DFT results

- Fe₂ZrGe (iron zirconium germanide) [Fm3̄m, #225]: r²SCAN PDOS(E_F) of iron 3d orbitals per eV per atom of Fe 1.12, PDOS(E_F) of zirconium 4d orbitals per eV per atom of Zr 0.23, PDOS(E_F) of germanium 4s orbitals per eV per atom of Ge 0.012, PDOS(E_F) of germanium 4p orbitals per eV per atom of Ge 0.11